First-principles data

## Ta3Mo/a-HfO2 stack
r2SCAN results
remark: a learned potential made the glass; this method failed a lab check: effective work function on HfO₂
effective work function of the metal on the dielectric: 3.754 eV

## Mg3Pt3Al2 in Immm
MS1 results
electronic density of states near the Fermi level (within about 0.2 eV): 0.281 states/eV per atom